Compound; Space group; System; Theory; Remark; Result; experiment
cubic Ca3Y2Si3O12; #230; at T = 600 K; r2SCAN; -; "median free path of the heat carriers 7.1 nm; κ-weighted median phonon speed 3.4 km/s; median phonon lifetime (heat-carrying modes) 1.9 ps"; -
hexagonal barium hydride; -; -; r2SCAN; -; "distance to the convex hull 20 meV atom⁻¹; atomisation energy per atom 2.85 eV/atom; mass density 4.52 g/cm^3"; BaH2 (orthorhombic, Pnma): density = 4.156 g/cm³
AcSbS3; Pna21; -; r2SCAN+rVV10; -; E_form -1.42 eV/atom; -
monoclinic MgZn2Se3; #9; -; r2SCAN; no self-trapped carrier was found; energy gain upon hole self-trapping 0.00 eV; -
trigonal Al2Ga2P3As; #156; -; r2SCAN; -; "length of lattice vector a 3.888 Å; cell length c 12.81 Å; mass density 3.578 g/cm^3; mean nearest-neighbour distance 2.380 Å"; -
monoclinic PbPuO5; #15; -; r2SCAN; -; "density of states effective mass for electrons 8.4 m_e; effective conduction band density of states (300 K) 6.1e+20 cm^-3; energy separation to the next conduction band of the same spin 0.00 eV; opposite-spin CB edge relative to the overall CB minimum 0.24 eV; hole effective mass 2.7 m_e; hole density-of-states effective mass 3.4 m_e"; -
rhombohedral Sc3Hf5As8; #166; -; r2SCAN; -; "number of electrons in occupied 3d states per Sc atom 1.9; occupied Sc 3d band center relative to the Fermi level -3.22 eV; number of electrons in occupied 5d states per Hf atom 3.0; number of electrons in occupied 4s states per As atom 1.5; occupied As 4s band center relative to the Fermi level -12.00 eV; number of electrons in occupied 4p states per As atom 3.9"; -
tetragonal iron dioxide; #102; -; HSE06; -; max. atomic spin moment ms 1.878 Bohr magnetons; -
Ba2SeH2; I4/mmm; -; r2SCAN; -; frequency of the lowest Γ-point optical mode (negative values denote imaginary frequencies) 72.02 1/cm; -
F-43m ZnSe(110) on Pnma LaInO3(100); -; -; r2SCAN+rVV10 with HSE06 band edges; -; "valence band offset Ev(ZnSe) − Ev(LaInO3) 1.99 eV; conduction band offset Ec(ZnSe) − Ec(LaInO3) -0.02 eV"; -
tetragonal Mg2SnSiAs4; #82; Al-for-Si substitution (Al_Si); r2SCAN+rVV10 with HSE06 band edges; -; "N_unpaired (q = 0) 1; N_unpaired (q = -1) 0.00"; -
monoclinic Ag2HfF7; #15; -; r2SCAN; has imaginary modes; "most negative vibrational frequency of the lattice -19 1/cm; max. phonon frequency 544 1/cm; highest zone-centre LO frequency 543 1/cm"; -
tetragonal Ru2FeAl; #123; -; r2SCAN; -; "mean Bader effective charge QB of Ru -1.29 e; mean Bader effective charge QB of Fe 0.51 e; mean Bader effective charge QB of Al 2.07 e"; -
orthorhombic distrontium cuprate; #71; -; r2SCAN+U; -; E_form -2.38 eV/atom; -
tetragonal SrAsSe2F; #129; -; r2SCAN+rVV10; -; "density of states effective mass for electrons 2.9 m_e; effective conduction band density of states (300 K) 1.2e+20 cm^-3; CB1–CB2 separation 0.00 eV; hole effective mass 0.098 m_e; hole density-of-states effective mass 0.73 m_e; effective density of states in the valence band at 300 K 1.6e+19 cm^-3"; -
trigonal YCrPoO6; #163; -; r2SCAN shifted to the HSE06 gap; -; "zero-frequency electronic refractive index 2.44; high-frequency relative permittivity 5.94; index of refraction at 589 nm 3.28; long-wavelength Δn 0.573; optical birefringence at 589 nm 1.541; threshold energy for direct absorption of 1 per micrometer 2.05 eV"; -
orthorhombic Ca2Au4Al5; #69; -; r2SCAN; -; Fermi-level DOS including spin-orbit effects 0.26 per eV per atom; -
WAl5; P6322; neutral Al vacancy, site 6g at 0.66 0 0, Al-rich; r2SCAN; -; E_f 1.81 eV; -
monoclinic Li3NdPm2Te6; #12; -; r2SCAN+rVV10 shifted to the HSE06 gap; -; "index of refraction at 589 nm for light polarized perpendicular to the ab-plane 3.13; refractive index along the b axis at 589 nm 3.36; refractive index na at 589 nm 3.36"; -
L12 LuPt3; -; -; r2SCAN; -; "mass density 18.98 g/cm^3; ΔE vs. competing phases -173 meV atom⁻¹; atomisation energy per atom 6.46 eV/atom; total DOS at the Fermi energy 0.74 per eV per atom"; -
orthorhombic Rb2AgAlSb2; #72; -; r2SCAN+rVV10; -; CBM effective mass 0.25 m_e; -
I-42d AgInS2(110) on F-43m GaAs(110); -; -; r2SCAN+rVV10 with dielectric-dependent hybrid r2SCAN band edges; not checked against measurements; "valence band offset Ev(AgInS2) − Ev(GaAs) -0.99 eV; conduction band offset Ec(AgInS2) − Ec(GaAs) -0.59 eV"; -
CoSi(100) [P2_13]/CaAgAs(10-10) [P-62m] interface; -; -; r2SCAN+rVV10; -; "minimum interfacial distance 2.40 Å; potential step due to the interface dipole 0.82 eV"; -
orthorhombic Rh6Ga5Al; #71; -; r2SCAN; -; "free-carrier plasma energy without interband screening 5.01 eV; smallest principal value of unscreened ħω_p 4.95 eV; lowest plasmon energy 19.44 eV; solar energy absorption of an opaque layer 48 %; light transmittance τv of a 10 nm layer 30 %; hyperbolic bandwidth 0.00 eV"; -
trigonal VPt4SSe9; #156; neutral Pt vacancy (Vac_Pt) (site 3 of 4), 45-atom cell, chemical potentials of the pure elements; PET-OMat-S (machine-learned potential); doubtful: it includes the strain energy of another functional's geometry; E_f 3.01 eV; -
rhombohedral YRuF6; #148; -; r2SCAN; -; "dE_g/dP 13.7 meV/GPa; calculated hydrostatic deformation potential of the gap (dE_g/dlnV) -0.11 eV; calculated dE_g^dir/d ln V 0.13 eV; logarithmic volume derivative of the magnetic moment 0.02; K 8.1 GPa"; -
trigonal Cs3RbZn2Cl8; #164; -; r2SCAN+rVV10; -; "distance to the convex hull 55 meV atom⁻¹; atomisation energy per atom 3.19 eV/atom; mass density 3.16 g/cm^3"; -
cubic Ba2CaOsO6; #225; 189Os Mössbauer spectroscopy; r2SCAN; -; "Os isomer shift relative to a ¹⁸⁹Ir source -1.09 mm/s; Os Mössbauer quadrupole coupling constant e²qQ 0.00 mm/s"; -
rhombohedral Ra3Ta2O8; #166; -; r2SCAN; -; calculated band gap 4.89 eV; -
monoclinic Mg2CdZn3O6; #6; -; HSE06; -; "calculated largest energy gap near the Fermi level 2.623 eV; calculated energy separation between the highest filled and lowest empty states 2.623 eV"; -
hexagonal Ba3Sr2Al5Sn; #187; -; r2SCAN; -; Fermi-level DOS including spin-orbit effects 0.32 per eV per atom; -
trigonal ordered Hg0.5Cd0.5S; #156; -; r2SCAN; -; calculated minimum direct band gap 0.447 eV; -